Computed values

When Sr₂GaSbAs [No. 11] is calculated with r²SCAN+rVV10, the N_4d(EF) of Sr in states/(eV·Sr atom) is 0.38, the N_4s(EF) of Ga in states/(eV·Ga atom) is 0.13, the N_4p(EF) of Ga in states/(eV·Ga atom) is 0.50, the N_5s(EF) of Sb in states/(eV·Sb atom) is 0.052, the N_5p(EF) of Sb in states/(eV·Sb atom) is 0.32 and the N_4s(EF) of As in states/(eV·As atom) is 0.007.

We ran r²SCAN on RuV₄S₈ [No. 194] and found that its N_4d(EF) of Ru in states/(eV·Ru atom) is 0.53, its N_3d(EF) of V in states/(eV·V atom) is 0.42 and its N_3p(EF) of S in states/(eV·S atom) is 0.094.

We ran r²SCAN+rVV10 on La₅In₂Bi₂ [No. 64] and found that its N_5d(EF) of La in states/(eV·La atom) is 1.03, its N_4f(EF) of La in states/(eV·La atom) is 0.063, its N_5s(EF) of In in states/(eV·In atom) is 0.011, its N_5p(EF) of In in states/(eV·In atom) is 0.25, its N_6s(EF) of Bi in states/(eV·Bi atom) is 0.007 and its N_6p(EF) of Bi in states/(eV·Bi atom) is 0.047.

When Ir₃Si₄ [No. 62] is calculated with r²SCAN, the N_5d(EF) of Ir in states/(eV·Ir atom) is 0.10 and the N_3p(EF) of Si in states/(eV·Si atom) is 0.081.

When Ba6AgI5 [C2/m] is calculated with r²SCAN+rVV10, the N_4d(EF) of Ag in states/(eV·Ag atom) is 0.038, the N_5d(EF) of Ba in states/(eV·Ba atom) is 0.86 and the N_5p(EF) of I in states/(eV·I atom) is 0.042.

We ran r²SCAN on RhPt₂Au [No. 166] and found that its N_4d(EF) of Rh in states/(eV·Rh atom) is 1.52, its N_5d(EF) of Pt in states/(eV·Pt atom) is 0.92 and its N_5d(EF) of Au in states/(eV·Au atom) is 0.17.

We ran r²SCAN on Ta2NbFe8Ga [P3m1] and found that its N_5d(EF) of Ta in states/(eV·Ta atom) is 0.75, its N_4d(EF) of Nb in states/(eV·Nb atom) is 1.34, its N_3d(EF) of Fe in states/(eV·Fe atom) is 0.53, its N_4s(EF) of Ga in states/(eV·Ga atom) is 0.018 and its N_4p(EF) of Ga in states/(eV·Ga atom) is 0.23.

We ran r²SCAN on Ti6IrPt5 [C2/m] and found that its N_3d(EF) of Ti in states/(eV·Ti atom) is 0.82, its N_5d(EF) of Ir in states/(eV·Ir atom) is 0.24 and its N_5d(EF) of Pt in states/(eV·Pt atom) is 0.18.

We ran r²SCAN on CaGdNi₂Al₄ [No. 38] and found that its N_3d(EF) of Ca in states/(eV·Ca atom) is 0.35, its N_5d(EF) of Gd in states/(eV·Gd atom) is 0.82, its N_4f(EF) of Gd in states/(eV·Gd atom) is 0.028, its N_3d(EF) of Ni in states/(eV·Ni atom) is 0.33 and its N_3p(EF) of Al in states/(eV·Al atom) is 0.38.

When Ag₃Bi₄S₈ [No. 12] is calculated with r²SCAN, the N_4d(EF) of Ag in states/(eV·Ag atom) is 0.33, the N_6s(EF) of Bi in states/(eV·Bi atom) is 0.032, the N_6p(EF) of Bi in states/(eV·Bi atom) is 0.054 and the N_3p(EF) of S in states/(eV·S atom) is 0.37.

When HfNi₁₅Sn₄ [No. 123] is calculated with r²SCAN, the N_5d(EF) of Hf in states/(eV·Hf atom) is 0.095, the N_3d(EF) of Ni in states/(eV·Ni atom) is 0.52, the N_5s(EF) of Sn in states/(eV·Sn atom) is 0.025 and the N_5p(EF) of Sn in states/(eV·Sn atom) is 0.11.

When Y₂SnSi [No. 11] is calculated with r²SCAN, the N_4d(EF) of Y in states/(eV·Y atom) is 0.69, the N_5s(EF) of Sn in states/(eV·Sn atom) is 0.005, the N_5p(EF) of Sn in states/(eV·Sn atom) is 0.20 and the N_3p(EF) of Si in states/(eV·Si atom) is 0.17.

We ran r²SCAN on FePd₆Au₅ [No. 65] and found that its N_3d(EF) of Fe in states/(eV·Fe atom) is 0.62, its N_4d(EF) of Pd in states/(eV·Pd atom) is 0.35 and its N_5d(EF) of Au in states/(eV·Au atom) is 0.13.

When Ti₂Ta₄Nb₅ [No. 2] is calculated with r²SCAN, the N_3d(EF) of Ti in states/(eV·Ti atom) is 1.53, the N_5d(EF) of Ta in states/(eV·Ta atom) is 1.07 and the N_4d(EF) of Nb in states/(eV·Nb atom) is 1.05.

When La₄SnAsTe₂ [No. 10] is calculated with r²SCAN+rVV10, the N_5d(EF) of La in states/(eV·La atom) is 0.45, the N_4f(EF) of La in states/(eV·La atom) is 0.067, the N_5s(EF) of Sn in states/(eV·Sn atom) is 0.001, the N_5p(EF) of Sn in states/(eV·Sn atom) is 0.14, the N_4s(EF) of As in states/(eV·As atom) is 0.001 and the N_4p(EF) of As in states/(eV·As atom) is 0.048.

We ran r²SCAN on Mg₂Ag₇ [No. 63] and found that its N_4d(EF) of Ag in states/(eV·Ag atom) is 0.030.

We ran r²SCAN on LiMgPtAl [No. 216] and found that its N_5d(EF) of Pt in states/(eV·Pt atom) is 0.21 and its N_3p(EF) of Al in states/(eV·Al atom) is 0.64.

When V₅Rh₆Si [No. 71] is calculated with r²SCAN, the N_3d(EF) of V in states/(eV·V atom) is 0.57, the N_4d(EF) of Rh in states/(eV·Rh atom) is 0.18 and the N_3p(EF) of Si in states/(eV·Si atom) is 0.059.

We ran r²SCAN on MgCoRuP₂ [No. 119] and found that its N_3d(EF) of Co in states/(eV·Co atom) is 0.50, its N_4d(EF) of Ru in states/(eV·Ru atom) is 0.39 and its N_3p(EF) of P in states/(eV·P atom) is 0.17.

When HfZr₈ [No. 191] is calculated with r²SCAN, the N_5d(EF) of Hf in states/(eV·Hf atom) is 0.65 and the N_4d(EF) of Zr in states/(eV·Zr atom) is 0.68.

We ran r²SCAN on Ba₂Ir₃ZnSn₄ [No. 115] and found that its N_5d(EF) of Ba in states/(eV·Ba atom) is 0.65, its N_5d(EF) of Ir in states/(eV·Ir atom) is 0.82, its N_3d(EF) of Zn in states/(eV·Zn atom) is 0.014, its N_5s(EF) of Sn in states/(eV·Sn atom) is 0.055 and its N_5p(EF) of Sn in states/(eV·Sn atom) is 0.58.

When Y3In2Al [Cmmm] is calculated with r²SCAN, the N_4d(EF) of Y in states/(eV·Y atom) is 0.55, the N_5s(EF) of In in states/(eV·In atom) is 0.056, the N_5p(EF) of In in states/(eV·In atom) is 0.16 and the N_3p(EF) of Al in states/(eV·Al atom) is 0.19.

When Y₅IrIn₂ [No. 62] is calculated with r²SCAN, the N_4d(EF) of Y in states/(eV·Y atom) is 0.55, the N_5d(EF) of Ir in states/(eV·Ir atom) is 0.11, the N_5s(EF) of In in states/(eV·In atom) is 0.009 and the N_5p(EF) of In in states/(eV·In atom) is 0.41.

We ran r²SCAN on Mn₂Rh₅ZnB₂ [No. 127] and found that its N_3d(EF) of Mn in states/(eV·Mn atom) is 0.15, its N_4d(EF) of Rh in states/(eV·Rh atom) is 0.42, its N_3d(EF) of Zn in states/(eV·Zn atom) is 0.015 and its N_2p(EF) of B in states/(eV·B atom) is 0.14.